DFT results

When HoPdZn (P-62m) is calculated with r²SCAN, the Ho-5d N(EF) per eV per Ho atom is 1.11, the Pd-4d N(EF) per eV per Pd atom is 0.15 and the Zn-3d N(EF) per eV per Zn atom is 0.008.

We ran TASK on MgNiO2 (Pmmm) (-1.5% uniaxial strain along [001]) and found that its calculated bandgap energy is 2.15 eV.

When monoclinic SrNb(PO4)2 (C2/m, no. 12) is calculated with r²SCAN, the principal EFG component Vzz at the Sr site is -7.06 ×10²¹ V/m², the asymmetry parameter η of the Sr EFG tensor is 0.57, the magnitude of e²qQ/h at the Sr site is 52.1 MHz, the maximum strontium nuclear quadrupole resonance (NQR) frequency is 8.45 MHz, the principal EFG component Vzz at the Nb site is -9.50 ×10²¹ V/m² and the asymmetry parameter η of the Nb EFG tensor is 0.53.

When ZrSi2N4 (P-3m1) is calculated with r²SCAN, the calculated minimum direct band gap is 1.61 eV.